compound  space group  case  functional  cleavage energy E_cl [J/m2]
1T-HfSe2  P-3m1  sheet, 4 layers  MACE-MPA-0+D3(BJ) (machine-learned potential)  0.49